Computed values

At the r2SCAN+rVV10 level, C14H10Cl2Fe2O4Si (C2/c) shows an electron density-of-states effective mass of 5.9 m_e, an effective DOS Nc (T = 300 K) of 3.6e+20 cm⁻³, a spacing of the two lowest CBs of 0.00 eV, a mh* of 25 m_e, a valence-band density-of-states effective mass of 14 m_e and a valence band effective density of states Nv at 300 K of 1.3e+21 cm⁻³. According to r2SCAN+rVV10, Ba2CuCl6 (P21/c) has an electron density-of-states effective mass of 12 m_e, an effective DOS Nc (T = 300 K) of 1.1e+21 cm⁻³, a CB1–CB2 separation within the CBM spin channel of 0.00 eV, an energy separation to the opposite-spin conduction band minimum of 4.13 eV, a mh* of 14 m_e and a valence-band density-of-states effective mass of 5.9 m_e. At the r2SCAN level, PbScO2F (P4mm) shows an electron density-of-states effective mass of 0.39 m_e, an effective DOS Nc (T = 300 K) of 6.1e+18 cm⁻³, a spacing of the two lowest CBs of 1.33 eV, a mh* of 1.2 m_e, a valence-band density-of-states effective mass of 3.0 m_e and a valence band effective density of states Nv at 300 K of 1.3e+20 cm⁻³. At the r2SCAN level, monoclinic barium peroxide (P21/c, #14) shows an electron density-of-states effective mass of 4.6 m_e, an effective DOS Nc (T = 300 K) of 2.5e+20 cm⁻³, a spacing of the two lowest CBs of 0.00 eV, a mh* of 7.5 m_e, a valence-band density-of-states effective mass of 7.6 m_e and a valence band effective density of states Nv at 300 K of 5.3e+20 cm⁻³. According to r2SCAN, hexagonal Cu4(NH3)(CN2)2 (P63mc, #186) has an electron density-of-states effective mass of 3.4 m_e, an effective DOS Nc (T = 300 K) of 1.6e+20 cm⁻³, a spacing of the two lowest CBs of 0.00 eV, a mh* of 1.6 m_e, a valence-band density-of-states effective mass of 2.7 m_e and a valence band effective density of states Nv at 300 K of 1.1e+20 cm⁻³. At the r2SCAN+rVV10 level, monoclinic InK2P2S7 (C2/m, #12) shows an electron density-of-states effective mass of 2.4 m_e, an effective DOS Nc (T = 300 K) of 9.4e+19 cm⁻³, a spacing of the two lowest CBs of 0.31 eV, a mh* of 3.1 m_e, a valence-band density-of-states effective mass of 5.0 m_e and a valence band effective density of states Nv at 300 K of 2.8e+20 cm⁻³. According to r2SCAN, CeCuMgS3 (P21/m) has an electron density-of-states effective mass of 0.45 m_e, an effective DOS Nc (T = 300 K) of 7.5e+18 cm⁻³, a CB1–CB2 separation within the CBM spin channel of 0.24 eV, an energy separation to the opposite-spin conduction band minimum of 0.22 eV, a mh* of 10 m_e and a valence-band density-of-states effective mass of 8.2 m_e. At the r2SCAN+U level, Ca2Mo3O8 (P-1) shows an electron density-of-states effective mass of 14 m_e, an effective DOS Nc (T = 300 K) of 1.4e+21 cm⁻³, a CB1–CB2 separation within the CBM spin channel of 0.20 eV, an energy separation to the opposite-spin conduction band minimum of 0.05 eV, a mh* of 2.8 m_e and a valence-band density-of-states effective mass of 4.5 m_e.